Calculated properties

r2SCAN+rVV10 run on tristrontium diantimonide (P-3m1) finished: mean Bader charge (Sr) = 1.38 e, mean Bader charge (Sb) = -2.06 e
DFT-r2SCAN run on Rb2Ti3O7 (P21/m) finished: mean Bader charge (Rb) = 0.85 e, mean Bader charge (Ti) = 2.30 e, mean Bader charge (O) = -1.23 e